compound & space group & system & method & remark & cleaving energy [J/m^2] \\
\hline
tin selenide SnSe5 & C2/m & 2D form, 4 ML & HSE06+D3 & - & 0.2 \\
tantalum molybdenum sulfide TaMo4S10 & Cm & 2D form, layer number N = 1 & r2SCAN+D3(BJ) & - & 0.5 \\
strontium magnesium bismuth iodide SrMgBiI & R-3m & 2D form, layer number N = 1 & r2SCAN+D3(BJ) & - & 0.2 \\
Pd2SeS3 & Pc & 2D form, layer number N = 1 & r2SCAN+rVV10 & - & 0.5 \\
TaFeTe2 & P3m1 & sheet, 3 layers & rVV10 & - & 0.5 \\
CaSb2O4 & C2/m & 2D form, layer number N = 1 & PET-OMAD-S+D3(BJ) (machine-learned potential) & - & 0.6 \\
lead cadmium tin sulfide PbCdSn2S4 & Pm & 2D form, layer number N = 1 & rVV10 & - & 0.6 \\
tin zinc oxide Sn2ZnO3 & Pmn2_1 & 2D form, layer number N = 1 & DFT-LDA & - & 0.1 \\
manganese tin sulfide MnSnS4 & P2/m & 2D form, 2 ML & DFT-LDA & - & 0.3 \\
In2PbF4 & I4/mmm & sheet, 1 layer & r2SCAN+rVV10 & - & 0.5 \\
scandium chloride ScCl & R-3m & 2D form, layer number N = 1 & r2SCAN+D3(BJ) & - & 0.3 \\
indium zirconium iodide In2ZrI6 & R-3 & 2D form, 3 ML & r2SCAN+rVV10 & - & 0.2 \\
InGaSSe & P3m1 & 2D form, 4 ML & r2SCAN+D3(BJ) & - & 0.3 \\
Sn2TeSe6 & C2/m & 2D form, layer number N = 1 & vdW-DF-C09 & - & 0.4 \\
GaSF & R3m & sheet, 2 layers & rVV10 & doubtful: two programs disagree under rVV10 & 0.8 \\